{"formula": "NaScAs2O7", "sg": "C2", "xc": "HSE06", "electronic permittivity": 2.97, "refractive index": 1.72, "birefringence": 0.025, "reflectance below the gap": 0.071, "electronic polarisability [Å³ per formula unit]": 13.6}
{"formula": "NiMn2(PO4)3", "sg": "C2, #5", "xc": "r²SCAN+U and HSE06", "electronic permittivity": 3.82, "ionic permittivity": 5.05, "refractive index": 1.95, "birefringence": 0.046, "reflectance below the gap": 0.104, "electronic polarisability [Å³ per formula unit]": 24.1}
{"formula": "KNaGdTaO5", "sg": "P4/nmm, #129", "xc": "r²SCAN and HSE06", "electronic permittivity": 3.16, "ionic permittivity": 9.89, "refractive index": 1.78, "birefringence": 0.047, "reflectance below the gap": 0.078, "electronic polarisability [Å³ per formula unit]": 13.2}
{"formula": "Sr3ZrV2O9", "sg": "C2", "xc": "HSE06", "electronic permittivity": 4.97, "refractive index": 2.23, "birefringence": 0.041, "reflectance below the gap": 0.145, "electronic polarisability [Å³ per formula unit]": 25.2}
{"formula": "RuC4O4F6", "sg": "P-1", "xc": "r²SCAN+rVV10 and HSE06", "electronic permittivity": 2.39, "ionic permittivity": 0.56, "refractive index": 1.54, "birefringence": 0.110, "reflectance below the gap": 0.046, "electronic polarisability [Å³ per formula unit]": 13.8}
{"formula": "MgBe2As2", "sg": "P-3m1", "xc": "HSE06", "electronic permittivity": 9.47, "refractive index": 3.08, "birefringence": 0.031, "reflectance below the gap": 0.260, "electronic polarisability [Å³ per formula unit]": 14.0}
{"formula": "CaLaCrTiO6", "sg": "P21, #4", "xc": "HSE06, on the structure from r²SCAN+U", "electronic permittivity": 4.99}
{"formula": "orthorhombic perovskite CaHfS3", "xc": "HSE06", "electronic permittivity": 6.94, "refractive index": 2.64, "birefringence": 0.082, "reflectance below the gap": 0.202, "electronic polarisability [Å³ per formula unit]": 17.3}